Computed values

Task: estimate the HSEsol result for SnTaSbO$_{6}$ (space group C2) (remark: doubtful: it includes the strain energy of another functional's geometry).
Answer: energy of mixing from SnSb2O6 and SnTa2O6 in the C2/c structure -15.33 meV/atom